First-principles data

| Compound | Symmetry | System | Method | Result |
|---|---|---|---|---|
| hexagonal intermetallic ScV2 | No. 191 | biaxially strained by +1% in the (0001) plane | PBEsol+DMFT | electronic heat capacity coefficient γ 9.030 mJ/(mol K²) |
| orthorhombic intermetallic TiNb3Mo4 | No. 47 | - | r2SCAN meta-GGA | energy above hull 27 meV/atom; cohesive energy 5.91 eV/atom; states at Fermi level 0.88 per eV per atom; unenhanced Sommerfeld coefficient 16.64 mJ/(mol K²); density 8.98 g/cm³ |